Calculated properties

| Compound | Space group | Functional | Electronic heat capacity coefficient γ [mJ/(mol K²)] |
|---|---|---|---|
| FeNi2Nb | P4/mmm, tetragonal | PBEsol+DMFT | 20.788 |